{"formula": "Dy₂Se₂S", "sg": "Immm", "case": "interstitial H", "xc": "r2SCAN+rVV10, against HSE06's band edges", "remark": "4f levels left out", "ionisation energy of the defect's deepest level with respect to the closer band edge [eV]": 0.20, "defect donor level below the conduction band edge [eV]": 0.20, "acceptor level above the VBM [eV]": 1.55}
{"formula": "BiYO₃", "sg": "R3c", "case": "interstitial Ga", "xc": "r2SCAN, against HSE06's band edges", "ionisation energy of the defect's deepest level with respect to the closer band edge [eV]": 1.89}
{"formula": "CaMgTi2O6", "sg": "R3", "case": "interstitial Al", "xc": "r2SCAN, against HSE06's band edges", "ionisation energy of the defect's deepest level with respect to the closer band edge [eV]": 1.34}